Calculated properties

TM predicts that TlCuF$_{3}$ [Pm$\bar{3}$m] has a cell volume (Z = 1) of 67.93 Å³.
r²SCAN+rVV10 predicts that LuIn$_{4}$P$_{5}$S$_{20}$ [C2] has a cell volume of 1449 Å³ and a number of atoms in the cell of 60.
PBEsol gives FeCo$_{3}$Au$_{3}$ [Cm] a cell volume of 190.0 Å³, a number of atoms in the cell of 14 and a volume per atom of 13.57 Å³.
PBE gives Mn$_{2}$Ni$_{5}$ [Immm] a cell volume (Z = 2) of 163.2 Å³.
HSE06 predicts that Sc$_{2}$Ni$_{2}$GaSi [C2/m] has a cell volume (12 atoms) of 174.8 Å³ and a volume per atom of 14.57 Å³.
r²SCAN gives ThAl [Cmcm] a cell volume (8 atoms) of 216.2 Å³.
LDA predicts that AgHg$_{2}$InS$_{4}$ [I$\bar{4}$2m] has a cell volume of 383.6 Å³ and a number of formula units Z of 2.
r²SCAN gives Mn$_{2}$Au$_{4}$Ni$_{3}$ [C2/m] a cell volume of 261.4 Å³ and a number of atoms in the cell of 18.
r²SCAN+D4 gives chalcopyrite MgSiP$_{2}$ [I$\bar{4}$2d] a cell volume of 329.2 Å³, a number of formula units Z of 4 and a volume per atom of 20.57 Å³.
PBE predicts that Na2CoHfO4 [C2/m] has a cell volume of 187.4 Å³, a number of formula units Z of 2 and a volume per atom of 11.71 Å³.
r²SCAN+U predicts that RbLiPuCl$_{6}$ [P$\bar{3}$1c] has a cell volume of 575.6 Å³, a number of atoms in the cell of 18 and a volume per atom of 31.98 Å³.
r²SCAN+rVV10 predicts that PtSeO$_{3}$ [P2$_{1}$/m] has a cell volume of 145.5 Å³ and a number of atoms in the cell of 10.